First-principles data

HfZrSe4 (space group C2/m)
functional: PBE+D3(BJ)
unit-cell volume: 291.4 Å³
number of atoms in the cell: 12

hexagonal LaGe₂ (lanthanum digermanide) (space group P6/mmm)
functional: PET-OMat-S (machine-learned potential)
unit cell volume: 73.30 Å³
number of atoms in the cell: 3
volume per atom: 24.43 Å³